Calculated properties

Within DFT (r2SCAN), Cu4Ni2Y (I4/mmm, No. 139) is found to have an E_form of -0.14 eV atom⁻¹.